Simulation summary

formula; symmetry; case; functional; remark; result
monoclinic Cr2O7Zn; P21, no. 4; -; r2SCAN meta-GGA; elastically unstable; density 2.87 g/cm³
trigonal HgMg3Mn2S6; P3m1, no. 156; -; DFT (PBEsol); not the ground state; elastic Debye temperature 252.2 K
orthorhombic FO2V; Pbcm, no. 57; -; r2SCAN+rVV10 shifted to the HSE06 gap; -; "refractive index at long wavelengths 1.95; electronic permittivity 3.81; refractive index at 589 nm 2.01; birefringence at long wavelengths 0.214; birefringence at 589 nm 0.229; Abbe number 21"
Zr2SeS3; Pmn21; at 300 K; r2SCAN+rVV10; -; "lattice thermal conductivity (a) 11 W/(m K); lattice thermal conductivity (b) 9.6 W/(m K); lattice thermal conductivity (c) 2.1 W/(m K)"
MgBe2S3; Cc; Li on Mg's site, in the growth that favours it most; r2SCAN with HSE06 band edges; -; "formation energy with Fermi level at valence band top (charge +1) 0.56 eV; formation energy with Fermi level at valence band top (charge 0) 0.86 eV; formation energy with Fermi level at valence band top (charge -1) 1.84 eV"
Ba2ScWO6; R-3m; -; r2SCAN+U shifted to the HSE06 gap; -; "refractive index at 589 nm (across c) 2.07; refractive index at 589 nm (along c) 2.08"
rhombohedral Al3In2Sb5; R3m, no. 160; -; DFT (PBEsol); doubtful; lattice thermal conductivity along the c axis at 300 K 8.355 W/(m K)
Ca3Si2O7; P21/c; neutral O vacancy, site 4e at 0.21 0.65 0.2, O-rich; r2SCAN meta-GGA; -; formation energy 5.78 eV
rhombohedral B2BaNaO6Sc; R-3, no. 148; -; r2SCAN meta-GGA; -; isochoric specific heat at 298 K 0.580 J/(g K)
monoclinic Br6KOs; C2/c, no. 15; -; r2SCAN+rVV10; -; "energy above hull 0.0 meV/atom; cohesive energy 2.98 eV/atom; density 4.75 g/cm³; formation energy with spin-orbit coupling -0.682 eV/atom"
triclinic C13H16N2O6; P-1, no. 2; -; r2SCAN+rVV10; -; "electrons per atom (filled shells, C 2p) 2.7; band centre from the valence band top (filled shells, C 2p) -4.82 eV; electrons per atom (filled shells, H 1s) 0.7; band centre from the valence band top (filled shells, H 1s) -4.78 eV; electrons per atom (filled shells, O 2p) 4.4; band centre from the valence band top (filled shells, O 2p) -3.78 eV"
rhombohedral F6HgMn; R-3, no. 148; -; r2SCAN meta-GGA; -; "lattice constant a 5.080 Å; lattice constant c 14.22 Å"